Simulation summary

LaTaF8 (Cccm)
functional: r2SCAN meta-GGA
conventional cell volume (40 atoms): 722.8 Å³

Ir4ZnAlB4 (C2/m)
functional: PET-OMat-S (machine-learned potential)
remark: doubtful: it relaxed to a cell whose proportions differ from the given one's by over 8%
volume of the unit cell: 226.8 Å³
number of formula units Z: 2
volume per atom: 11.34 Å³

Nb3Al4 (I4/mmm)
functional: DFT (PBEsol)
conventional cell volume (14 atoms): 233.4 Å³

LiBe3BO5 (P21)
functional: r2SCAN meta-GGA
conventional cell volume (Z = 4): 278.0 Å³

Ba4As2ClBr (P2/m)
functional: r2SCAN+rVV10+SOC
volume of the conventional unit cell (8 atoms): 296.1 Å³
volume per atom: 37.02 Å³

W3CrSi8 (P4/mmm)
functional: r2SCAN meta-GGA
volume of the unit cell: 156.5 Å³
number of atoms in the cell: 12
volume per atom: 13.04 Å³

BaGeF4 (Amm2)
functional: r2SCAN+rVV10
unit cell volume (Z = 2): 211.3 Å³
volume per atom: 17.61 Å³

CoPt (R-3m)
functional: r2SCAN meta-GGA
cell volume (hexagonal axes, 12 atoms): 160.4 Å³

HfTa2Nb2 (R-3m)
functional: WC
cell volume V (hexagonal axes, 15 atoms): 274.7 Å³

Ga3AlSbAs3 (P3m1)
functional: GFN1-xTB (tight binding)
unit cell volume (8 atoms): 197.0 Å³
volume per atom: 24.63 Å³

EuAsO2Cl (P21/m)
functional: r2SCAN meta-GGA
cell volume: 197.2 Å³
number of atoms in the cell: 10

ordered W0.5Mo0.5Rh (P4/mmm)
functional: DFT (PBEsol)
unit cell volume: 57.46 Å³
number of atoms in the cell: 4

La4Ag8MgIn3 (Pm-3m)
functional: DFT (PBE)
unit cell volume: 382.1 Å³
number of atoms in the cell: 16

WMoCSi (P3m1)
functional: PET-MAD-S 1.6 (machine-learned potential)
unit cell volume: 49.98 Å³
number of atoms in the cell: 4

NaC2O2 (C2/m)
functional: AM05
remark: doubtful
conventional cell volume: 265.8 Å³
number of atoms in the cell: 20

WPF (P-6m2)
functional: rev-vdW-DF2
conventional cell volume (6 atoms): 89.85 Å³
volume per atom: 14.97 Å³

Na2AgCl3 (Immm)
functional: PET-MAD-S 1.6 (machine-learned potential)
volume of the conventional unit cell: 263.4 Å³
number of atoms in the cell: 12

TaNb3Mo4 (Pmmm)
functional: HISS
conventional cell volume: 131.2 Å³
number of formula units Z: 1

Ra2YPaO6 (C2/m)
functional: r2SCAN meta-GGA
cell volume V (Z = 2): 346.2 Å³

La3GaP4 (R-3m)
functional: r2SCAN+rVV10
unit cell volume (hexagonal axes, 24 atoms): 589.2 Å³
volume per atom: 24.55 Å³

ScHfGa6 (P4/mmm)
functional: vdW-DF2
unit cell volume: 155.7 Å³
number of atoms in the cell: 8
volume per atom: 19.46 Å³

Fe3Co4As (Im-3m)
functional: r2SCAN meta-GGA
unit cell volume (16 atoms): 186.7 Å³
volume per atom: 11.67 Å³

Co2PdPt (P4/mmm)
functional: r2SCAN meta-GGA
unit cell volume (Z = 1): 53.36 Å³

K3Ag3Bi2 (P-6m2)
functional: PET-OMAD-S (machine-learned potential)
unit cell volume (8 atoms): 242.4 Å³
volume per atom: 30.30 Å³

LiBe2AlO4 (I-4)
functional: r2SCAN meta-GGA
cell volume V: 130.1 Å³
number of atoms in the cell: 16

Hf3Os3BeSi2 (P-62m)
functional: r2SCAN meta-GGA
conventional cell volume (Z = 1): 133.6 Å³

Mg4Ni6Ge2O12(AsO4) (Cm)
functional: r2SCAN meta-GGA
cell volume: 574.8 Å³
number of formula units Z: 2
volume per atom: 9.910 Å³

CeOF (P4/nmm)
functional: r2SCAN meta-GGA
unit cell volume: 93.42 Å³
number of formula units Z: 2
volume per atom: 15.57 Å³

MoFeNi2P2 (Amm2)
functional: SevenNet-0 (machine-learned potential)
volume of the conventional unit cell: 423.7 Å³
number of formula units Z: 6

InP (P42/mnm)
functional: DFT-LDA
volume of the unit cell: 210.2 Å³
number of formula units Z: 4

gamma′-GaSe (R-3m)
functional: HSE06+D3(BJ)
volume of the conventional unit cell (hexagonal axes): 284.0 Å³
number of formula units Z: 6

BaSnRhGe2 (Fmm2)
functional: WC
conventional cell volume: 455.7 Å³
number of atoms in the cell: 20
volume per atom: 22.78 Å³